First-principles data

Formula; Space group; Case; Method; Remark; Result; lab value
alpha-VTeO4; -; -; r²SCAN+U+rVV10; -; bulk modulus B_0 46 GPa; -
RhPt2; Immm; -; r2SCAN; -; "saturation magnetization 0.53 T; spin polarization at the Fermi level 2 %"; -
C14 Laves phase NbFe2; P63/mmc; -; r2SCAN; -; "density ρ 8.25 g cm⁻³; energy relative to the most stable decomposition products 3 meV atom⁻¹; cohesive energy (E_coh) 5.28 eV/atom; total density of states (TDOS) at E_F 0.88 per eV per atom"; -
Pd2Ag3; R-3m; -; EAM (force field); -; lowest zone-center optical phonon frequency (negative if imaginary) 43.60 1/cm; -
Sn_Ga at the Pt(311)/GaN(10-10) interface; -; 0.67×10¹⁴/cm²; r2SCAN; "the reference site may not be converged; an idealized interface; this method failed its lab check on Si and Ge"; impurity segregation energy (interface minus bulk GaN) -1.50 eV; -
Cu4ZnSi; Cmcm; -; r2SCAN; -; "imaginary part of the interband dielectric function at 3 eV 7.7; imaginary part of the interband dielectric function at 5 eV 7.2"; -
LiI; Fm-3m; -; BLYP; -; heat of formation -1.26 eV/atom; formation enthalpy -270.3 kJ/mol (cubic, 298 K)
NaTl3Cl6; P21/c; -; r²SCAN+rVV10; -; "EFG tensor eigenvalue V_zz for Na -0.157 ×10²¹ V/m²; EFG asymmetry parameter η at the Na site 0.76; Na quadrupolar coupling constant C_Q (absolute value) 0.395 MHz; position of the highest-frequency peak in the sodium NQR spectrum 0.215 MHz"; -
Na22.22Si22.22O55.56 glass; -; Ce at the Si position, E_F = E_VBM, μ_Ce = E(fcc Ce), μ_Si = E(elemental Si), energies per atom, average over sites; r2SCAN; "the same calculation in HSE06 failed its lab check; a learned potential made the glass"; "formation energy in charge state +1 -0.33 eV; formation energy in charge state 0 -0.48 eV"; -
Mg3Cu8Sn; R3m; -; r2SCAN; -; Fermi-level DOS including spin-orbit effects 0.38 per eV per atom; -
PbGa2Se2Te2; Cccm; -; HSE06; -; "theoretical minimum direct band gap 1.983 eV; harmonic average of the effective mass of holes over crystal directions 0.472 m_0"; -
RbTi2Br9; P2/c; Sr at the Rb position; r²SCAN+rVV10 with HSE06 band edges; further charges may be stable; PL FWHM (300 K, hole capture, initial charge 0) 0.33 eV; -
K2CePuO4; P2/m; -; r²SCAN+U; -; "a-axis hole effective mass 8.2 m_0; b-axis hole mass m_h,b 18 m_0"; -
CaLa2PdO6; P2_1/c; -; HSE06; -; "theoretical lowest direct bandgap 3.65 eV; theoretical band gap in the presence of spin-orbit coupling 3.60 eV"; -
CuZr2Se4; Fd-3m; -; r2SCAN; -; "nearest-neighbour Cu–Se distance 2.38 Å; nearest-neighbour Zr–Se distance 2.71 Å"; -
RbTmMgTe3; Cmcm; -; HSE06; 4f levels left out; theoretical VBM–CBM gap 2.38 eV; -
ScZrCS; P63mc; -; r2SCAN; -; "real part of the dielectric function at 633 nm 11; absorptive part ε_2 of the complex permittivity for 633 nm light 7.3"; -
Mg3HfIn4; C2/m; Pb at the Mg position (next to 4 Hf and 8 In), 1 of 12 replaced; MS0; doubtful: it includes the strain energy of another functional's geometry; energy of substitution 0.61 eV; -
Cu5NbO4; P-1; -; r2SCAN; -; "density ρ 6.19 g cm⁻³; energy relative to the most stable decomposition products 75 meV atom⁻¹; cohesive energy (E_coh) 4.89 eV/atom; total density of states (TDOS) at E_F 0.02 per eV per atom"; -
K2LiBS3; C2; -; r2SCAN; -; "electron effective mass along a direction 12° from [100] 1.9 m_0; electron effective mass along the b axis 3.6 m_0; electron effective mass at 12° from the normal to the ab plane 7.6 m_0"; -
Eu3Rh2B2N3; I4/mmm; -; r2SCAN; -; "maximum ρλ over the transport axes 40.4 ×10⁻¹⁶ Ω m²; charge-current spin polarization P_j -27 %"; -
Sc4Zr2N3S3; C2/c; -; r2SCAN; -; density of states at the Fermi level 0.26 per eV per atom; -
Pu6VO12; R-3; -; r2SCAN; -; Fermi-level DOS including spin-orbit effects 0.86 per eV per atom; -
RbLaCdSe3; Cmcm; -; r²SCAN+rVV10; -; "La quadrupolar coupling constant C_Q (absolute value) 28.2 MHz; position of the highest-frequency peak in the lanthanum NQR spectrum 5.71 MHz; EFG tensor eigenvalue V_zz for Cd -7.57 ×10²¹ V/m²; EFG asymmetry parameter η at the Cd site 0.06"; -